DFT results

According to PBEsol+DMFT at 600 K with a fixed double counting, paramagnetic, Hf2Ni9Sn [P-3m1, No. 164] (double counting: fixed, bands: pbesol, kelvin: 600) has a DMFT gap in the paramagnetic phase of 0.0 eV, a m*/m_band (DMFT) of 1.27, a DMFT Sommerfeld coefficient per mole of formula units of 5.9 mJ/(mol K²), a largest PM-state long-lived site magnetic moment along one axis calculated with DMFT of 0.02 μ_B and a largest instantaneous local magnetic moment along one axis from DMFT of 1.00 μ_B.